DFT results

Task: estimate the HSE result for the Al_Si–La_Zr center in zircon-type ZrSiO4 (remark: Al_Si–La_Zr(+2) can rearrange into a lower defect; the host may rearrange around Al_Si–La_Zr(+2)).
Answer: binding energy (> 0 is attractive) for p-type limit, E_F = E_v 0.56 eV

Task: estimate the r²SCAN result for Sr2Cu(SeO3)3 (P-1).
Answer: maximum local spin magnetic moment μ_spin within a sphere 0.68 μ_B